We ran rev-vdW-DF2 on SrSb2SeF in Cmcm and found that its magnetic moment per atom is 0.00 μB per atom. When LiNbO3-type ZnTiO3 in R3c (temperature: 300) is calculated with Boltzmann equation in PET-MAD, on a structure that the potential relaxed and DFT didn't, the isotropic average of the lattice thermal conductivity κ_l at 300 K from MLP-based BTE calculations is 5.11 W m-1 K-1, the κ_L along the highest-κ_L direction (BTE, MLIP, 300 K) is 5.62 W m-1 K-1, the lattice thermal conductivity along the least conductive direction at 300 K (BTE, machine-learned potential) is 4.86 W m-1 K-1, the ratio of maximum to minimum directional lattice thermal conductivity at 300 K from the Boltzmann transport equation with a machine learning interatomic potential is 1.16, the isotropic average of κ_l at 300 K in the absence of isotopic disorder (MLFF-based Boltzmann transport calculation) is 5.16 W m-1 K-1 and the average phonon linewidth-to-frequency ratio at 300 K from the Boltzmann transport equation with a machine-learned interatomic potential is 3.5 %. We ran r2SCAN meta-GGA on the protactinium niobium sulfide Pa3NbS4 in R-3m and found that its G-modulus is 35 GPa and its modulus of elasticity is 94 GPa. When LaSn in Fm-3m is calculated with GGA-PBE, the magnetic moment per atom is 0.00 μB per atom. When a neutral V_P center (site 3 of 3) in Al2PAs in Cm (36 atoms/cell) is calculated with WC, the calculated widest DOS gap near the Fermi level E_F is 1.052 eV and the calculated HOMO-LUMO gap is 0.000 eV. We ran r²SCAN+rVV10 on the sodium scandium selenide NaScSe2 in R-3m and found that its volumetric mass density is 4.15 g/cm3, its decomposition energy ΔE_d (compound minus competing phases) is -143 meV/atom and its cohesive energy E_c is 4.54 eV atom⁻¹. As measured, PbO2 (P42/mnm) has a density of 9.4 g/cm³ (298 K) and a cohesive energy of 970.7 kJ/mol (298 K). When β-lead(IV) oxide is calculated with r²SCAN+rVV10, the volumetric mass density is 9.49 g/cm3, the decomposition energy ΔE_d (compound minus competing phases) is -53 meV/atom, the cohesive energy E_c is 3.96 eV atom⁻¹ and the total density of states (TDOS) at E_F is 0.04 per eV per atom. We ran GGA-PBE on potassium lanthanum sulfide in P3m1 and found that its formation energy per atom is -1.91 eV atom⁻¹.